{"formula": "trigonal Ti2SnO6 (10-11)", "sg": "P-31m", "case": "12.4 Å thin film", "xc": "DFT-r2SCAN", "E_vac − E_VBM [eV]": 7.65}
{"formula": "AuSbSe", "sg": "C2/m", "case": "at 2 GPa", "xc": "DFT-HSE06", "density of states N(E) averaged over approximately EF ± 0.2 eV [states/eV per atom]": 0.175}
{"formula": "Sr2InRuO6", "sg": "C2/m", "xc": "r²SCAN shifted to the HSE06 gap", "calculated absorption onset relative to the band gap [eV]": 0.15, "energy at which direct absorption first reaches 10 per micrometre [eV]": 3.04, "absorption coefficient at 589 nm from direct transitions [per μm]": 0.00, "ideal solar cell efficiency η (thickness L = 0.5 μm, direct absorption) [%]": 7.3}
{"formula": "Ag2NiF8", "sg": "P21/c", "xc": "r²SCAN+U", "Weiss temperature θW [K]": -15}
{"formula": "Sc12Ni6Te", "sg": "Im-3", "xc": "DFT-r2SCAN", "ΔEf [eV/atom]": -0.44}
{"formula": "orthorhombic TaNi3", "sg": "Pmmn", "xc": "HISS", "calculated energy gap [eV]": 0.00}
{"formula": "Nb2V3Fe", "sg": "R-3m", "case": "+1.5% biaxial strain in the (0001) plane", "xc": "SevenNet-l3i5 (machine-learned potential)", "frequency of the lowest Γ-point optical mode (negative values denote imaginary frequencies) [cm^-1]": 97.79}
{"formula": "CaMgLa2", "sg": "P4/mmm", "case": "(110) surface, 14.1 Å film", "xc": "r²SCAN+D3(BJ)-ATM", "surface energy σ [J/m2]": 0.79}
{"formula": "hexagonal Pd3Au3InAl2", "sg": "P-62m", "xc": "DFT-r2SCAN", "palladium 4d density of states at the Fermi energy per eV per palladium atom": 0.16, "gold 5d density of states at the Fermi energy per eV per gold atom": 0.050, "indium 5s density of states at the Fermi energy per eV per indium atom": 0.063, "indium 5p density of states at the Fermi energy per eV per indium atom": 0.21, "aluminum 3p density of states at the Fermi energy per eV per aluminum atom": 0.29}
{"formula": "trigonal TaNbSSe3", "sg": "P3m1", "xc": "rVV10", "elastic constant C33 [GPa]": 53.66, "elastic constant C44 [GPa]": 5.40, "ν_VRH": 0.311}
{"formula": "triclinic In5C3", "sg": "P-1", "xc": "DFT-r2SCAN", "theoretical density [g cm⁻³]": 6.04, "cohesive energy Ec [eV/atom]": 4.34, "DOS at the Fermi level [per eV per atom]": 0.28}
{"formula": "tetragonal Ag2HgI4", "sg": "P-42m", "case": "Sr replacing Ag (Sr(Ag))", "xc": "r²SCAN+rVV10 with HSE06 band edges", "trap level Et − Ev (+1/0) [eV]": 1.15, "trap depth Ec − Et (+1/0) [eV]": 0.88, "trap level Et − Ev (0/-1) [eV]": 1.40, "trap depth Ec − Et (0/-1) [eV]": 0.63}
{"formula": "monoclinic ZrTeS", "sg": "C2/m", "xc": "r²SCAN+rVV10", "sulfur electric field gradient (Vzz) [×10²¹ V/m²]": 1.05, "S-site field-gradient asymmetry parameter": 0.17, "S NQCC (absolute value) [MHz]": 1.75, "maximum sulfur nuclear quadrupole resonance (NQR) frequency [MHz]": 0.881}
{"formula": "orthorhombic Ca2ZnAsP", "sg": "Cmc21", "xc": "DFT-r2SCAN", "minimum Zn–As interatomic distance [Å]": 2.50, "minimum Zn–P interatomic distance [Å]": 2.53, "minimum Ca–As interatomic distance [Å]": 2.87}
{"formula": "Y9Sn4Se10", "sg": "Cmmm", "case": "element: Sn", "xc": "r²SCAN, initial state alone", "average tin 3d5/2 XPS binding energy (initial-state estimate) [eV]": 484.41, "site-to-site spread (max − min) of Sn 3d5/2 binding energies in the initial-state approximation [eV]": 0.00}
{"formula": "cubic Sr2Ge", "sg": "Fm-3m", "case": "T/K = 300", "xc": "DFT-r2SCAN", "third-order anharmonic force in classically sampled thermal configurations as a percent of the harmonic force": 20, "percentage of the inverse lifetime of heat-carrying phonons due to four-phonon collisions": 7, "100 × κC/(κP + κC)": 4}
{"formula": "junction between CdSe and CdS, strained to InP (001)", "xc": "HSE06 with spin–orbit coupling", "CBM of CdS relative to CdSe [eV]": 0.134, "VBM of CdSe relative to CdS [eV]": 0.654, "calculated Eg(CdSe) [eV]": 1.304, "calculated Eg(CdS) [eV]": 2.092}
{"formula": "monoclinic K3LiPd2O6", "sg": "C2/m", "xc": "DFT-r2SCAN", "E_above_hull [meV per atom]": 6, "cohesive energy Ec [eV/atom]": 3.65, "theoretical density [g cm⁻³]": 4.81}
{"formula": "Mg3CdO4", "sg": "Pmn21", "xc": "DFT-HSE06", "calculated smallest direct gap [eV]": 3.84}
{"formula": "orthorhombic B4P2AsSb", "sg": "Pmm2", "xc": "GFN1-xTB (tight binding)", "isotropic shear modulus μ (Hill approximation) [GPa]": 115.9, "E_Hill [GPa]": 275.3, "ν_VRH": 0.188, "estimated Vickers hardness (empirical correlation) [GPa]": 17.50, "polycrystalline P-wave velocity [km s⁻¹]": 8.000, "isotropic aggregate VS [km s⁻¹]": 4.957}
{"formula": "orthorhombic CaH2(100)/orthorhombic InGaN2(110) [wurtzite (10-10)] stack", "xc": "r²SCAN+rVV10", "W_sep [J/m2]": 1.53, "minimum interfacial distance [Å]": 1.65, "interface dipole potential step ΔV [eV]": -1.06}
{"formula": "rhombohedral Y4Ag2AuGa", "sg": "R-3m", "xc": "DFT-r2SCAN", "average interband ε₂ between 800 and 2500 nm": 25}
{"formula": "amorphous hafnium aluminum niobium oxide (Al/(Hf+Al+Nb) = 0.39, Nb/(Hf+Al+Nb) = 0.08)", "xc": "r²SCAN+rVV10", "remark": "a learned potential made the glass", "specific heat capacity in the harmonic approximation at 100 K [J g⁻¹ K⁻¹]": 0.134, "specific heat capacity in the harmonic approximation at 150 K [J g⁻¹ K⁻¹]": 0.209, "specific heat capacity in the harmonic approximation at 200 K [J g⁻¹ K⁻¹]": 0.271, "specific heat capacity in the harmonic approximation at 250 K [J g⁻¹ K⁻¹]": 0.320, "specific heat capacity in the harmonic approximation at room temperature [J g⁻¹ K⁻¹]": 0.357, "specific heat capacity in the harmonic approximation at 400 K [J g⁻¹ K⁻¹]": 0.405}
{"formula": "orthorhombic C5H9EuN2O8", "sg": "C2221", "xc": "r²SCAN+rVV10", "E_above_hull [meV per atom]": 131, "cohesive energy Ec [eV/atom]": 4.79, "theoretical density [g cm⁻³]": 2.36}
{"formula": "cubic CeRhTe", "sg": "F-43m", "xc": "DFT-r2SCAN", "magnitude of ms(Ce) with SOC [Bohr magnetons]": 0.93, "net spin moment with SOC [μB per formula unit]": 0.99}
{"formula": "orthorhombic Sr2SnS4", "sg": "Ama2", "xc": "r²SCAN+rVV10", "average phonon frequency of the Sr atoms [cm^-1]": 104, "average phonon frequency of the Sn atoms [cm^-1]": 151, "average phonon frequency of the S atoms [cm^-1]": 221}
{"formula": "epsilon-TaN", "sg": "P-62m", "expt.": "density = 13800 kg/m³ (ε, hexagonal), cohesive energy = 7.8 eV per atom (hexagonal, atomization enthalpy at 298 K, thermochemical cycle)", "xc": "DFT-r2SCAN", "theoretical density [g cm⁻³]": 14.25, "formation energy with respect to competing phases [meV per atom]": -108, "cohesive energy Ec [eV/atom]": 7.73, "DOS at the Fermi level [per eV per atom]": 0.08}
{"formula": "ZrP2Se6", "sg": "R3", "case": "at 600 K", "xc": "r²SCAN+rVV10", "median free path ℓ of the phonons that carry heat [nm]": 17, "median vg (heat carriers) [km s⁻¹]": 1.7, "median τ of heat-carrying phonons [ps]": 9.4}
{"formula": "2H-YCuO2", "sg": "P63/mmc", "case": "interstitial Y, in the growth that favours it most", "xc": "r²SCAN with HSE06 band edges", "ΔEf(q = +3) with the Fermi energy at the VBM [eV]": 0.98, "ΔEf(q = +2) with the Fermi energy at the VBM [eV]": 2.64, "ΔEf(q = +1) with the Fermi energy at the VBM [eV]": 4.67, "ΔEf(q = 0) with the Fermi energy at the VBM [eV]": 7.13}
{"formula": "orthorhombic Mg2PN3", "sg": "Cmc21", "xc": "r²SCAN+D4", "frequency of the lowest Γ-point optical mode (negative values denote imaginary frequencies) [cm^-1]": 242.5, "mean clamped-ion dielectric constant": 3.961, "n_avg (long-wavelength limit, mean over directions)": 1.990}
{"formula": "MgHg2S3", "sg": "Cmc21", "case": "(110) surface, ending in HgS over HgS, from the bulk band edges", "xc": "DFT-HSE06", "conduction band minimum below the vacuum level [eV]": 4.12}
{"formula": "orthorhombic Al5O6(BO3)", "sg": "Cmc21", "case": "(010) face", "xc": "r²SCAN+rVV10", "surface energy σ [J/m2]": 1.62}